DFT results

Crystal, Space group, Method, Result
Mo2V2C3, R3m, PET-OMAD-S (machine-learned potential), cell volume V (hexagonal axes) 215.5 Å³; number of atoms in the cell 21
Sc3CoZn2, P4/mmm, PET-OMat-S (machine-learned potential), volume of the conventional unit cell (6 atoms) 105.6 Å³